Calculated properties

With r²SCAN, we obtain for CaAuGa [Pnma] a total solar absorptance of a smooth, flat surface of 40 %, a plasmonic quality factor −ε$_1$/ε$_2$ at 350 nm of 0.48, a power reflection coefficient at 350 nm of 46 %, a T$_{vis}$ (daylight, 10 nm thick film) of 26 %, a difference in %R between polarizations (λ = 350 nm) of 31 points and a principal plasma energy ratio ħω_p,mid/ħω_p,max of 0.96.

With GGA-PBEsol, we obtain for breithauptite (NiSb) [P63/mmc] (at 10 GPa) a lowest optical-branch frequency at the BZ center (negative for an imaginary mode) of 158.2 1/cm, a 300 K lattice-scattering resistivity in the basal plane of 6.282 μΩ cm, an e-ph resistivity at 300 K (I ∥ c) of 8.260 μΩ cm, an electron-phonon mass enhancement parameter λ of 0.241 and an electron mean free path λ (300 K) of 15.17 nm.

Calculations on SnSi$_7$ [R3m] (constrained to the GeSi$_7$ lattice) with GGA-PBE yield a density of states within about 0.2 eV of the Fermi energy of 0.067 states/eV per atom.

Calculations on LaIrTe [Pnma] (treated as non-magnetic) with r²SCAN yield a formation enthalpy of -1.07 eV/atom.